Computed values

Crystal	Symmetry	Functional	Result
In5GaP5Sb	Pmm2	DFT-r2SCAN	unit cell volume 313.9 Å³; number of atoms in the cell 12
CoPtGa2O6	P-1	r2SCAN+U	unit cell volume (20 atoms) 222.4 Å³
Ag3AsSe4	Pmn21	DFT-r2SCAN	unit cell volume 404.6 Å³; number of atoms in the cell 16; volume per atom 25.29 Å³
MgHg2ZnTe4	P-4m2	MACE-MPA-0 (machine-learned potential)	unit cell volume (8 atoms) 276.9 Å³
Li2GeI4	I4/mmm	rev-vdW-DF2	unit cell volume (14 atoms) 499.4 Å³; volume per atom 35.67 Å³
ZrGe3O8	P2/m	DFT-PBEsol	unit cell volume 123.0 Å³; number of atoms in the cell 12; volume per atom 10.25 Å³
HfZr3Si4	Pm	MACE-MPA-0 (machine-learned potential)	unit cell volume 279.2 Å³; number of formula units Z 2; volume per atom 17.45 Å³
HgIn2S4	Fd-3m	AM05	unit cell volume 1294 Å³; number of atoms in the cell 56